crystal; space group; method; heat of formation [eV atom⁻¹]
orthorhombic ZrCu7In5; Imm2, No. 44; r2SCAN meta-GGA; -0.11
monoclinic ScCrCl6; C2, No. 5; r2SCAN+U+rVV10; -1.92
β-silver cadmium iodide; I-42m, No. 121; r2SCAN+rVV10; -0.44
orthorhombic Cs3SbO4; Imm2, No. 44; DFT (PBEsol); -1.60